Calculated properties

HSE06 gives the N 1s core level of Sr6GaN5 (P63/mcm, #193) a VBM-referenced binding energy (BE) of 393.65 eV. HSE06 predicts that the Hf 4f7/2 core level of Hf7ZrO16 (I-4m2) has a VBM-referenced binding energy (BE) of 13.51 eV.